Calculations on Ba2 Mg1 P2 (Cmc21, no. 36) (at 600 K) with r²SCAN+rVV10 yield a wavenumber below which modes carry 50% of the heat in a polycrystal with 100 nm grains of 49 cm-1 and a wavenumber below which modes carry 90% of the heat in a polycrystal with 100 nm grains of 179 cm-1. With r2SCAN meta-GGA, we obtain for As1 Co1 V1 (Pnma, no. 62) (at 600 K) a wavenumber below which modes carry 50% of the heat in a polycrystal with 100 nm grains of 116 cm-1 and a wavenumber below which modes carry 90% of the heat in a polycrystal with 100 nm grains of 224 cm-1. With r²SCAN+rVV10, we obtain for S1 Se2 Zr1 (P21/m, no. 11) (at 600 K) a wavenumber below which modes carry 50% of the heat in a polycrystal with 100 nm grains of 66 cm-1 and a wavenumber below which modes carry 90% of the heat in a polycrystal with 100 nm grains of 186 cm-1. With r²SCAN+rVV10, we obtain for As1 Ba2 Bi1 Sn1 (P21/m, no. 11) (at 300 K) a wavenumber below which modes carry 50% of the heat in a polycrystal with 100 nm grains of 26 cm-1 and a wavenumber below which modes carry 90% of the heat in a polycrystal with 100 nm grains of 88 cm-1. Calculations on Bi2 Fe1 In1 O6 (R3, no. 146) (at 300 K) with r²SCAN+U yield a wavenumber below which modes carry 50% of the heat in a polycrystal with 100 nm grains of 48 cm-1 and a wavenumber below which modes carry 90% of the heat in a polycrystal with 100 nm grains of 171 cm-1. Calculations on Cs3Re3S4I4 (Fm-3m) (at 300 K) with r²SCAN+rVV10 yield a wavenumber below which modes carry 50% of the heat in a polycrystal with 100 nm grains of 16 cm-1 and a wavenumber below which modes carry 90% of the heat in a polycrystal with 100 nm grains of 50 cm-1. With r²SCAN+U, we obtain for F6 Mg1 Mn1 V1 (P42nm, no. 102) (at 300 K) a wavenumber below which modes carry 50% of the heat in a polycrystal with 100 nm grains of 92 cm-1 and a wavenumber below which modes carry 90% of the heat in a polycrystal with 100 nm grains of 211 cm-1. With r²SCAN+U, we obtain for As1 Cu1 Fe1 O6 (C2/c, no. 15) (at 300 K) a wavenumber below which modes carry 50% of the heat in a polycrystal with 100 nm grains of 109 cm-1 and a wavenumber below which modes carry 90% of the heat in a polycrystal with 100 nm grains of 285 cm-1. With r2SCAN meta-GGA, we obtain for Na2HgO2 (I4/mmm) (at 600 K) a wavenumber below which modes carry 50% of the heat in a polycrystal with 100 nm grains of 65 cm-1 and a wavenumber below which modes carry 90% of the heat in a polycrystal with 100 nm grains of 219 cm-1. With r²SCAN+rVV10, we obtain for HgInPSe (R3m) (at 300 K) a wavenumber below which modes carry 50% of the heat in a polycrystal with 100 nm grains of 62 cm-1 and a wavenumber below which modes carry 90% of the heat in a polycrystal with 100 nm grains of 103 cm-1. Calculations on Cr2 O5 (Pmmn, no. 59) (at 600 K) with r²SCAN+U+rVV10 yield a wavenumber below which modes carry 50% of the heat in a polycrystal with 100 nm grains of 99 cm-1 and a wavenumber below which modes carry 90% of the heat in a polycrystal with 100 nm grains of 593 cm-1. Calculations on Bi4 S3 Se3 (Pmc21, no. 26) (at 300 K) with r²SCAN+rVV10 yield a wavenumber below which modes carry 50% of the heat in a polycrystal with 100 nm grains of 31 cm-1 and a wavenumber below which modes carry 90% of the heat in a polycrystal with 100 nm grains of 94 cm-1.